crystal	space group	theory	result
C$_{10}$H$_{18}$CaCl$_{2}$F$_{2}$N$_{2}$O$_{4}$	P2$_{1}$	r2SCAN+rVV10	electric field gradient V$_{zz}$ at Ca 1.42 ×10²¹ V/m²; asymmetry parameter η of the Ca EFG tensor 0.99; modulus of the calcium nuclear quadrupole coupling e²Qq/h 1.40 MHz; highest pure quadrupole resonance frequency of calcium 0.268 MHz
C15H8Cl4N2O	P-1	r2SCAN+rVV10	electric field gradient V$_{zz}$ at O -13.2 ×10²¹ V/m²; asymmetry parameter η of the O EFG tensor 0.53; modulus of the oxygen nuclear quadrupole coupling e²Qq/h 8.20 MHz; highest pure quadrupole resonance frequency of oxygen 2.34 MHz
La$_{3}$Rh$_{2}$Cu$_{2}$Ge$_{2}$Si$_{2}$	Immm	DFT-r2SCAN	electric field gradient V$_{zz}$ at Ge 9.73 ×10²¹ V/m²; asymmetry parameter η of the Ge EFG tensor 0.17; modulus of the germanium nuclear quadrupole coupling e²Qq/h 46.1 MHz; highest pure quadrupole resonance frequency of germanium 7.67 MHz; electric field gradient V$_{zz}$ at Si -0.79 ×10²¹ V/m²; asymmetry parameter η of the Si EFG tensor 0.11
La2Rh4GeSi3	P-4m2	DFT-r2SCAN	electric field gradient V$_{zz}$ at La 5.51 ×10²¹ V/m²; asymmetry parameter η of the La EFG tensor 0.19; modulus of the lanthanum nuclear quadrupole coupling e²Qq/h 27.4 MHz; highest pure quadrupole resonance frequency of lanthanum 5.86 MHz; electric field gradient V$_{zz}$ at Ge -8.34 ×10²¹ V/m²; asymmetry parameter η of the Ge EFG tensor 0.00
YPt$_{7}$Sn$_{2}$Ge$_{2}$	I4/mmm	DFT-r2SCAN	electric field gradient V$_{zz}$ at Y -3.97 ×10²¹ V/m²; asymmetry parameter η of the Y EFG tensor 0.00; electric field gradient V$_{zz}$ at Sn -1.10 ×10²¹ V/m²; asymmetry parameter η of the Sn EFG tensor 0.00; electric field gradient V$_{zz}$ at Ge -8.82 ×10²¹ V/m²; asymmetry parameter η of the Ge EFG tensor 0.00
AgGe$_{2}$BO$_{6}$	C2/c	DFT-r2SCAN	electric field gradient V$_{zz}$ at Ag -12.6 ×10²¹ V/m²; asymmetry parameter η of the Ag EFG tensor 0.83; electric field gradient V$_{zz}$ at Ge -3.36 ×10²¹ V/m²; asymmetry parameter η of the Ge EFG tensor 0.23; modulus of the germanium nuclear quadrupole coupling e²Qq/h 15.9 MHz; highest pure quadrupole resonance frequency of germanium 2.64 MHz
AuScO$_{2}$	P6$_{3}$/mmc	DFT-r2SCAN	electric field gradient V$_{zz}$ at Sc 4.53 ×10²¹ V/m²; asymmetry parameter η of the Sc EFG tensor 0.00; modulus of the scandium nuclear quadrupole coupling e²Qq/h 24.1 MHz; highest pure quadrupole resonance frequency of scandium 5.16 MHz; electric field gradient V$_{zz}$ at O 7.58 ×10²¹ V/m²; asymmetry parameter η of the O EFG tensor 0.00
SrRu$_{2}$Si$_{2}$	Fddd	DFT-r2SCAN	electric field gradient V$_{zz}$ at Sr 6.77 ×10²¹ V/m²; asymmetry parameter η of the Sr EFG tensor 0.40; modulus of the strontium nuclear quadrupole coupling e²Qq/h 50.0 MHz; highest pure quadrupole resonance frequency of strontium 8.22 MHz; electric field gradient V$_{zz}$ at Ru 8.47 ×10²¹ V/m²; asymmetry parameter η of the Ru EFG tensor 0.12
C$_{18}$H$_{22}$Br$_{4}$Hg$_{2}$S$_{2}$	P$\bar{1}$	r2SCAN+rVV10	electric field gradient V$_{zz}$ at S -16.4 ×10²¹ V/m²; asymmetry parameter η of the S EFG tensor 0.78; modulus of the sulfur nuclear quadrupole coupling e²Qq/h 27.6 MHz; highest pure quadrupole resonance frequency of sulfur 15.1 MHz
C$_{5}$H$_{5}$ClCuN$_{2}$O$_{3}$	C2/c	r2SCAN+rVV10	electric field gradient V$_{zz}$ at Cu -12.8 ×10²¹ V/m²; asymmetry parameter η of the Cu EFG tensor 0.19; modulus of the copper nuclear quadrupole coupling e²Qq/h 68.2 MHz; highest pure quadrupole resonance frequency of copper 34.3 MHz; electric field gradient V$_{zz}$ at Cl 14.1 ×10²¹ V/m²; asymmetry parameter η of the Cl EFG tensor 0.24
Cd$_{2}$P$_{3}$I	C2/c	DFT-r2SCAN	electric field gradient V$_{zz}$ at Cd -13.1 ×10²¹ V/m²; asymmetry parameter η of the Cd EFG tensor 0.97; electric field gradient V$_{zz}$ at I -21.2 ×10²¹ V/m²; asymmetry parameter η of the I EFG tensor 0.15; modulus of the iodine nuclear quadrupole coupling e²Qq/h 353 MHz; highest pure quadrupole resonance frequency of iodine 105 MHz
Cu$_{3}$Zn$_{3}$Te$_{2}$O$_{12}$	I2$_{1}$3	r2SCAN+U	electric field gradient V$_{zz}$ at Cu -17.9 ×10²¹ V/m²; asymmetry parameter η of the Cu EFG tensor 0.06; modulus of the copper nuclear quadrupole coupling e²Qq/h 95.3 MHz; highest pure quadrupole resonance frequency of copper 47.7 MHz; electric field gradient V$_{zz}$ at Zn 9.54 ×10²¹ V/m²; asymmetry parameter η of the Zn EFG tensor 0.09